Simulation summary

Task: estimate the hybrid DFT (HSE06) result for an Ag-for-Au substitution in LaAuBi2 (P4/nmm) (substituted fraction x = 1/8).
Answer: density of states within about 0.4 eV of the Fermi energy 0.288 states/eV per atom

Q: What does TM give for RbAu3Sn (R3m)?
A: The density of states within about 0.4 eV of the Fermi energy is 0.221 states/eV per atom.

Q: What does MGGAC give for a neutral missing Si atom (site 2 of 4) in Ti5Nb5Si6 (Cm) (48-atom simulation cell)?
A: The density of states within about 0.4 eV of the Fermi energy is 0.688 states/eV per atom.

Q: What does AM05 give for Pd (palladium) (Cmcm)?
A: The density of states within about 0.4 eV of the Fermi energy is 1.812 states/eV per atom.

Q: What does DFT (PBEsol) give for a neutral Au vacancy (next to 6 Ag and 6 Au) in Au3Ag2 (P4/m) (30-atom cell)?
A: The density of states within about 0.4 eV of the Fermi energy is 0.259 states/eV per atom.

Task: estimate the DFT (r2SCAN) result for NaPdAu3C6N6 (P312) (at p = 16 GPa) (remark: doubtful: the average over energy may be far from the value at the Fermi level itself, and can even change the other way).
Answer: density of states within about 0.4 eV of the Fermi energy 0.331 states/eV per atom

Task: estimate the DFT (r2SCAN) result for an Al-for-Ge substitution in Sr2NiGe (R3m) (substituted fraction x = 1/7).
Answer: density of states within about 0.4 eV of the Fermi energy 0.817 states/eV per atom

Task: estimate the DFT (PBEsol) result for a neutral N vacancy (4-fold site) in Hf4N5 (I4/m) (36-atom cell).
Answer: density of states within about 0.4 eV of the Fermi energy 0.246 states/eV per atom

Q: What does r2SCAN+SOC give for Ta2NbMo3 (R-3m)?
A: The density of states within about 0.4 eV of the Fermi energy is 0.718 states/eV per atom.

Task: estimate the HSEsol result for Ni6CuAgIn4 (I4/mmm).
Answer: density of states within about 0.4 eV of the Fermi energy 0.337 states/eV per atom

Task: estimate the HSEsol result for an Ag-for-Ni substitution in MgNi2 (Fd-3m) (substituted fraction x = 1/16).
Answer: density of states within about 0.4 eV of the Fermi energy 0.599 states/eV per atom

Q: What does r2SCAN+SOC give for a neutral missing B atom in LuIr3B2 (P6/mmm) (36-atom simulation cell)?
A: The density of states within about 0.4 eV of the Fermi energy is 0.334 states/eV per atom.

Q: What does hybrid DFT (HSE06) give for a Zn-for-Si substitution in Sc3SiTe2 (C2/m) (substituted fraction x = 1/6)?
A: The density of states within about 0.4 eV of the Fermi energy is 0.317 states/eV per atom.

Q: What does HISS give for Sr5LaMg2Ag4 (I4/mmm)?
A: The density of states within about 0.4 eV of the Fermi energy is 0.707 states/eV per atom.

Task: estimate the BEEF-vdW result for As substituting for Pt in PtCu3 (Pm-3m) (1 in 8).
Answer: density of states within about 0.4 eV of the Fermi energy 0.331 states/eV per atom

Task: estimate the hybrid DFT (HSE06) result for a Cd-for-Ag substitution (site 1 of 2) in Ba2Ag (P31m) (substituted fraction x = 1/9).
Answer: density of states within about 0.4 eV of the Fermi energy 1.008 states/eV per atom